DFT results

r2SCAN+rVV10 predicts that orthorhombic La4O4Se3 (Amm2) has a volume of the conventional unit cell of 459.8 Å³ and a number of atoms in the cell of 22.
DFT-r2SCAN gives hexagonal Na9Sn4 (P6_3/mmc) a volume of the conventional unit cell (26 atoms) of 725.7 Å³ and a volume per atom of 27.91 Å³.
DFT-r2SCAN predicts that rhombohedral Zn3GaB6PO12 (R3m) has a volume of the conventional unit cell (hexagonal axes, 69 atoms) of 664.5 Å³.
DFT-r2SCAN gives trigonal ZnInHfN3 (P3m1) a volume of the conventional unit cell of 946.8 Å³ and a number of atoms in the cell of 72.
DFT-r2SCAN predicts that orthorhombic ScSbO4 (Cmmm) has a volume of the conventional unit cell (12 atoms) of 142.3 Å³.
DFT-r2SCAN predicts that rhombohedral MgZr2 (R-3m) has a volume of the conventional unit cell (hexagonal axes, 9 atoms) of 211.7 Å³.
DFT-r2SCAN predicts that tetragonal K2LaNbO4(O2) (P-42_1m) has a volume of the conventional unit cell of 325.0 Å³ and a number of atoms in the cell of 20.
DFT-r2SCAN predicts that rhombohedral Sn2InN (R-3m) has a volume of the conventional unit cell (hexagonal axes, 12 atoms) of 249.9 Å³.